| Compound | Space group | Method | Conventional cell volume (Z = 2) [Å³] |
|---|---|---|---|
| rammelsbergite (NiAs2) | Pnnm | WC | 98.15 |